Q: What does GGA-PBEsol give for tetragonal Fr2ZnF5 [P4/mmm]?
A: The VRH shear modulus G is 11.39 GPa, the Young's modulus (Voigt–Reuss–Hill average) is 29.30 GPa, the C11 is 36.82 GPa, the C12 is 6.98 GPa, the C13 is 18.95 GPa and the C33 is 52.25 GPa.

Q: What does SevenNet-l3i5 (machine-learned potential) give for rhombohedral Hf2Mn3Fe [R-3m]?
A: The VRH shear modulus G is 32.23 GPa, the Young's modulus (Voigt–Reuss–Hill average) is 90.38 GPa, the C11 is 188.1 GPa, the C12 is 113.3 GPa, the C13 is 143.5 GPa and the C33 is 242.2 GPa.

Q: What does SevenNet-0 (machine-learned potential) give for tetragonal Ni9ZnSb2 [P4/mmm]?
A: The VRH shear modulus G is 52.71 GPa, the Young's modulus (Voigt–Reuss–Hill average) is 144.4 GPa, the C11 is 238.6 GPa, the C12 is 154.1 GPa, the C13 is 160.4 GPa and the C33 is 240.1 GPa.

Q: What does PET-OMat-S (machine-learned potential) give for monoclinic TiNb4N5 [C2/m]?
A: The VRH shear modulus G is 119.6 GPa, the Young's modulus (Voigt–Reuss–Hill average) is 313.1 GPa, the Poisson's ratio (Hill) is 0.309, the polycrystalline longitudinal elastic wave velocity v_l is 7.573 km s⁻¹, the polycrystalline transverse sound velocity is 3.984 km s⁻¹ and the Θ_D (elastic) is 600.3 K.

Q: What does PET-OMat-S (machine-learned potential) give for orthorhombic Rb4ZrTiSb4 [I222]?
A: The VRH shear modulus G is 5.84 GPa, the Young's modulus (Voigt–Reuss–Hill average) is 15.57 GPa, the Γ-point frequency of the computational cell's topmost phonon branch is 268.2 cm^-1, the formation energy referenced to the Ibam phases of Rb2TiSb2 and Rb2ZrSb2 is 3.227 meV/atom, the Poisson's ratio (Hill) is 0.333 and the polycrystalline longitudinal elastic wave velocity v_l is 2.503 km s⁻¹.

Task: estimate the PET-OMat-S (machine-learned potential) result for tetragonal Zr3RuFe2 [P4/mmm].
Answer: VRH shear modulus G 67.85 GPa, Young's modulus (Voigt–Reuss–Hill average) 178.2 GPa, C11 295.3 GPa, C12 88.61 GPa, C13 92.30 GPa and C33 294.1 GPa

Task: estimate the SevenNet-0 (machine-learned potential) result for monoclinic IrSbP [P21/c].
Answer: VRH shear modulus G 27.49 GPa, Young's modulus (Voigt–Reuss–Hill average) 76.68 GPa, Poisson's ratio (Hill) 0.395, polycrystalline longitudinal elastic wave velocity v_l 3.986 km s⁻¹, polycrystalline transverse sound velocity 1.664 km s⁻¹ and Θ_D (elastic) 209.2 K

Task: estimate the PET-OMat-S (machine-learned potential) result for Sc2PBi [P63/mmc].
Answer: VRH shear modulus G 30.50 GPa, Young's modulus (Voigt–Reuss–Hill average) 80.33 GPa, C11 96.68 GPa, C12 62.53 GPa, C13 52.92 GPa and C33 131.2 GPa

Q: What does SevenNet-l3i5 (machine-learned potential) give for Ag2GeS3 [Cc]?
A: The VRH shear modulus G is 12.74 GPa, the Young's modulus (Voigt–Reuss–Hill average) is 35.17 GPa, the Γ-point frequency of the computational cell's topmost phonon branch is 380.7 cm^-1, the relative energy E_rel (reference: Imm2 ordering) is -9.421 meV/atom, the Poisson's ratio (Hill) is 0.380 and the polycrystalline longitudinal elastic wave velocity v_l is 3.777 km s⁻¹.

Task: estimate the SevenNet-0 (machine-learned potential) result for hexagonal Ti4CuGaC2 [P-6m2] (remark: doubtful: the cell is unstable against strain in DFT).
Answer: VRH shear modulus G 64.31 GPa, Young's modulus (Voigt–Reuss–Hill average) 165.7 GPa, C11 238.5 GPa, C12 108.5 GPa, C13 79.76 GPa and C33 180.7 GPa

Task: estimate the SevenNet-0 (machine-learned potential) result for orthorhombic Co4Ni [Immm].
Answer: VRH shear modulus G 64.09 GPa, Young's modulus (Voigt–Reuss–Hill average) 167.7 GPa, Poisson's ratio (Hill) 0.308, polycrystalline longitudinal elastic wave velocity v_l 5.070 km s⁻¹, polycrystalline transverse sound velocity 2.669 km s⁻¹ and Θ_D (elastic) 401.1 K

Q: What does SevenNet-0 (machine-learned potential) give for PdNi3In6 [P3m1]?
A: The VRH shear modulus G is 18.35 GPa, the Young's modulus (Voigt–Reuss–Hill average) is 51.76 GPa, the C11 is 115.4 GPa, the C12 is 85.46 GPa, the C13 is 80.25 GPa and the C33 is 147.0 GPa.

Task: estimate the rigid-ion Morse (force field) result for orthorhombic Ca2ZnO3 [Cmc21].
Answer: VRH shear modulus G 24.52 GPa, Young's modulus (Voigt–Reuss–Hill average) 67.92 GPa, Poisson's ratio (Hill) 0.385, polycrystalline longitudinal elastic wave velocity v_l 6.019 km s⁻¹, polycrystalline transverse sound velocity 2.602 km s⁻¹ and Θ_D (elastic) 356.5 K

Q: What does PET-OMat-S (machine-learned potential) give for tetragonal TiTa4Cr5 [P4/mmm]?
A: The VRH shear modulus G is 55.16 GPa, the Young's modulus (Voigt–Reuss–Hill average) is 150.5 GPa, the C11 is 290.6 GPa, the C12 is 135.5 GPa, the C13 is 133.5 GPa and the C33 is 278.0 GPa.

Task: estimate the rev-vdW-DF2 result for Sn2PtS6 [P-3m1].
Answer: VRH shear modulus G 25.06 GPa, Young's modulus (Voigt–Reuss–Hill average) 62.14 GPa, C11 145.2 GPa, C12 40.66 GPa and C13 18.92 GPa

Task: estimate the PET-MAD-S 1.6 (machine-learned potential) result for Ba2Sn3PbTe6 [Cm].
Answer: VRH shear modulus G 20.22 GPa, Young's modulus (Voigt–Reuss–Hill average) 51.09 GPa, Γ-point frequency of the computational cell's topmost phonon branch 125.9 cm^-1, formation energy referenced to the P-3m1 phases of BaPb2Te3 and BaSn2Te3 1.480 meV/atom, Poisson's ratio (Hill) 0.263 and polycrystalline longitudinal elastic wave velocity v_l 3.221 km s⁻¹